Computed values

Ba3NiRuSbO9 (P-3m1, trigonal) by r²SCAN+U -> net spin moment 0.0 μB per atom